Calculated properties

r²SCAN+D3(BJ)-ATM predicts that Te_Br in LiBr (F-43m, #216) (sublattice concentration 1/27) has a total spin moment ms of the cell of 1 μ_B and a maximum spin magnetic moment on a single atom of 0.486 μ_B.
LDA predicts that SnIn2CaO6 (R3, #146) ((10-10) in-plane biaxial strain of +0.75%) has a mean atomic volume of 13 A^3/atom.
r²SCAN+D3(BJ)-ATM+SOC gives Cu4Ag3 (Cm, #8) (remark: doubtful: it includes the strain energy of another functional's geometry) a ΔHf of 0.1 eV atom⁻¹.
r²SCAN+rVV10 gives LiOH·H2O (C2/m) an O 2p electron count per atom (filled states) of 5.1, a centroid of the occupied O 2p PDOS (E_VBM = 0) of -2.45 eV, a H 1s electron count per atom (filled states) of 0.4 and a centroid of the occupied H 1s PDOS (E_VBM = 0) of -5.65 eV.
r²SCAN predicts that Nb2WB2 (P4/mbm) has an interband imaginary permittivity ε″ at 3 eV of 20 and an interband imaginary permittivity ε″ at 5 eV of 14.
r²SCAN predicts that CuNbGe (P4/nmm, #129) has an electronic density of states at the Fermi level N(EF) of 0.18 per eV per atom.
r²SCAN+rVV10 predicts that Pb0.46Bi0.39W0.15O1.495 glass (remark: a learned potential made the glass; this method failed its lab check; its conductivities tend to be low) has a thermal conductivity at 600 K from Allen-Feldman theory of 0.409 W/(m·K).
HSE predicts that Cd2NiRh (P4/mmm, #123) has a lowest zone-center optical phonon frequency (negative if imaginary) of 60.84 cm⁻¹.
r²SCAN+rVV10 predicts that K3Sc2TiTe6 (C2/m) has an electron effective mass m* of 2.70 m_e.
HSE gives InAlN2 (R-3m) (at 10 GPa) a calculated VBM–CBM gap of 3.5 eV. In the lab, Al0.5In0.5N (alloy, wurtzite, P63mc) shows an optical gap of 2.56 eV (film, sputtered on sapphire, degenerate n-type 10^20-10^21 cm-3, Burstein-Moss shifted).
r²SCAN with HSE06's shift predicts that Al0.55B0.45OxNy glass (N/(N+O) = 0.21) (remark: a learned potential made the glass) has a calculated optical gap E_opt from Tauc extrapolation of 5.407 eV and a RI at 633 nm of 1.691.
r²SCAN gives the (100) surface of MnCoAl12 (Amm2) (ending in Al over 2 Al) an E_vac − EF of 4.0 eV.
HSE gives vacancy-ordered double perovskite PtRb2Br6 (Fm-3m, #225) a calculated Eg (direct) of 2.11 eV, a calculated band gap including spin-orbit coupling of 2.03 eV and a calculated direct band gap with SOC of 2.14 eV.
AM05 predicts that MgNiSi (P4/nmm) has a mean atomic volume of 15 A^3/atom.
r²SCAN+U gives V9Sc7O24(11-3) (P1, #1) (remark: with the H2O split) an energy of adsorption of H2O at a metal or metalloid ion site of -1.89 eV and an E_ads(CO) − E_ads(H2O) on a metal or metalloid ion of 1.23 eV.
r²SCAN+U predicts that the (112) surface of NdVO3 (P21/m) has a surface energy per unit area of 1.4 J/m².
r²SCAN with HSE06 band edges predicts that O_F in double perovskite ScNaCs2F6 (in the growth regime where the defect forms most readily) has a formation energy ΔEf with the Fermi level at the center of the bandgap of 1.42 eV.
r²SCAN with HSE06 band edges gives Se vacancy in Sc2(SeO3)2(SeO4) (P21/c) (site 4e at 0.29 0.1 0.05) an ε(1-/2-) − Ev of 3.21 eV and an Ec − ε(1-/2-) of 2.45 eV.
r²SCAN gives Al4FeY2Ge2 (I4/mmm, #139) a shear modulus of 65.2 GPa, a Young's modulus of 158 GPa, a Poisson's ratio σ of 0.21, a density of 4.84 g/cm3, a B of 92.1 GPa and an elastic anisotropy index Aᵁ of 0.06.
HSE06 + spin-orbit coupling gives holes in C8H5N4NaO4 (P-1, #2) (remark: The holes are so heavy that they may hop rather than move in bands, which the calculation assumes) a S (900 K, doping 1e+18 cm⁻³) of 799 μV/K, a S (900 K, doping 1e+19 cm⁻³) of 600 μV/K, a S (900 K, doping 1e+20 cm⁻³) of 401 μV/K and a S (900 K, doping 1e+21 cm⁻³) of 194 μV/K.
r²SCAN predicts that V2Si (Pnma, #62) has an elastic tensor component C44 of 102 GPa, an elastic tensor component C55 of 87.9 GPa and an elastic tensor component C66 of 131 GPa.
r²SCAN gives Sn6Co4Te3S3 (R3, #146) a ΔHf of -0.3 eV atom⁻¹.
r²SCAN predicts that Au3Sc (I4/mmm, #139) has a ΔHf of -0.6 eV atom⁻¹.
r²SCAN gives Y8P3NSe3 (R-3m, #166) a CIE 1976 lightness of 53, a CIE 1976 a* coordinate of 8, a color parameter b* of -10 and a colour coordinate C* (CIELAB) of 13.
r²SCAN gives AlIr2Fe4Si (P-4m2, #115) a ħω_p (intraband, unscreened) of 4.81 eV, a lowest plasmon energy of 20.60 eV, a Q_LSP (−ε′/ε″) at 633 nm of 0.02, a solar absorptance of an opaque sample of 43 %, a luminous transmittance of a 10 nm thick film of 19 % and a width of the photon-energy range with hyperbolic dispersion of 0.00 eV.
r²SCAN+rVV10 predicts that Y10Sb3Se7 (C2/m) has a calculated VBM–CBM gap of 0.0 eV.
r²SCAN+rVV10 predicts that Hg3AsSe4Br (P6_3mc, #186) has a B/G of 2.09, a P-wave velocity VP of 2.65 km/s, a transverse acoustic velocity of 1.43 km/s, a mean sound velocity vm of 1.60 km/s, a Debye temp. of 158 K and a minimum phonon thermal conductivity of 0.34 W/(m·K).
r²SCAN gives Cu6CaSb4 (P-6, #174) a mean atomic volume of 18 A^3/atom.
r²SCAN predicts that ZnV3C2 (P6_3/mmc, #194) has a phonon resistivity ρph perpendicular to c at T = 300 K of 31.84 μΩ-cm, a phonon-limited resistivity along the c axis at 300 K of 61.40 μΩ-cm, an EPC constant λ of 0.330 and a conduction-electron mean free path at 300 K of 4.985 nm.
r²SCAN gives Pt4MgY2Ge3 (P-4m2, #115) an interband imaginary permittivity ε″ at 3 eV of 11 and an interband imaginary permittivity ε″ at 5 eV of 7.1.
r²SCAN shifted to the HSE06 gap + spin-orbit coupling gives PbTl2Br4 (Pbam, #55) a threshold energy for direct absorption of 1 per micrometer of 3.06 eV, a calculated E_onset − Eg of 0.18 eV, a threshold energy for direct absorption of 10 per micrometer of 3.47 eV, an α at 589 nm (direct transitions only) of 0.00 per μm and a photovoltaic efficiency limit of a 0.5 μm film from direct optical transitions of 4.1 %.
r²SCAN predicts that Ti3Y (P6_3/mmc, #194) has an EFG Vzz (Y) of 6.87 ×10²¹ V/m², an EFG asymmetry parameter η at the Y site of 0.19, an EFG Vzz (Ti) of -1.32 ×10²¹ V/m², an EFG asymmetry parameter η at the Ti site of 0.76, an absolute value of the nuclear quadrupole coupling constant of titanium of 7.86 MHz and a max. NQR freq. (Ti) of 1.58 MHz.